PET-OMat-S (machine-learned potential) predicts that NbNiCuAl [P4mm] has a volume of the conventional unit cell of 54.44 Å³ and a number of formula units Z of 1.